Simulation summary

## ordered Hf₀.₅Zr₀.₅O₂ in Pc, #7, silicon incorporated on the hafnium sublattice paired with lanthanum incorporated on the zirconium sublattice (Si_Hf–La_Zr), an ordered alloy
HSE results
remark: shallow levels aren't counted
most negative thermodynamically stable charge state: -1 e

## baddeleyite-type HfO₂, fluorine interstitial paired with scandium incorporated on the hafnium sublattice (Fᵢ–Sc_Hf)
HSE results
remark: Sc_Hf–F_i can rearrange into a lower defect; shallow levels aren't counted
most negative thermodynamically stable charge state: -2 e